When LiBSe2 (P-4m2) is calculated with r²SCAN+rVV10, the shear modulus G is 28 GPa and the tensile modulus is 74 GPa.
We ran DFT-r2SCAN on hexagonal Ca-Cu-Ga compound CaCu4Ga (P-6m2) and found that its unscreened free-electron (Drude) plasma energy is 6.51 eV, its minimum Drude plasma frequency over polarization directions is 5.57 eV, its lowest-energy plasmon is 12.65 eV, its −ε_1/ε_2 at 633 nm is 1.5, its solar absorptance of an opaque sample is 27 % and its daylight transmittance of a 10 nm film is 45 %.